Calculations on InAlS2 [C2/m] with r2SCAN meta-GGA yield a unit cell volume of 408.6 Å³ and a number of formula units Z of 4.
With DFT (PBE), we obtain for CoCu2 [I4/mmm] a unit cell volume (Z = 2) of 69.80 Å³.
With PET-OMat-S (machine-learned potential), we obtain for Zn6S2Se3Te [P3m1] a unit cell volume (Z = 1) of 281.0 Å³.
Calculations on Pd5Mg [P-62m] with MACE-MPA-0 (machine-learned potential) yield a unit cell volume (Z = 1) of 94.97 Å³ and a volume per atom of 15.83 Å³.
Calculations on trirutile magnesium ditantalate with PET-MAD-S 1.6 (machine-learned potential) yield a unit cell volume of 204.6 Å³, a number of formula units Z of 2 and a volume per atom of 11.37 Å³.
With HSE06 hybrid DFT, we obtain for Nb3Ru6AlAg2 [Immm] a unit cell volume of 357.8 Å³ and a number of atoms in the cell of 24.
With r2SCAN+rVV10, we obtain for Hg4SnS3Te2 [R3m] a unit cell volume (hexagonal axes) of 724.3 Å³ and a number of atoms in the cell of 30.
With SevenNet-l3i5 (machine-learned potential), we obtain for Zn3Al2O6 [Cm] a unit cell volume (22 atoms) of 239.7 Å³ and a volume per atom of 10.90 Å³.
With DFT-LDA, we obtain for Cs2TeI4 [I4/mmm] a unit cell volume (14 atoms) of 652.3 Å³.
Calculations on Ta8In [I4/mmm] with DFT-LDA yield a unit cell volume of 316.0 Å³, a number of atoms in the cell of 18 and a volume per atom of 17.55 Å³.
With r2SCAN meta-GGA, we obtain for Rb2Li2HfS4 [C2/m] a unit cell volume (18 atoms) of 407.2 Å³.
Calculations on Pt2AgCu [P4mm] with DFT (PBEsol) yield a unit cell volume of 57.87 Å³, a number of atoms in the cell of 4 and a volume per atom of 14.47 Å³.